Computed values

LaThO2N (P3m1) / DFT-HSE06 / total magnetic moment: 0.00 μB per formula unit